Calculated properties

Within PBE+D3(BJ), cadmium oxide in Fm-3m, cubic is found to have a volume of the unit cell of 106.4 Å³ and a number of atoms in the cell of 8.
Within PET-OMAD-S (machine-learned potential), Li2ZnSi in F-43m, cubic is found to have a volume of the unit cell (Z = 4) of 213.1 Å³.